Simulation summary

## Gd2CoAl4Ge2 (I4/mmm)
PBEsol results
conventional cell volume (18 atoms): 327.3 Å³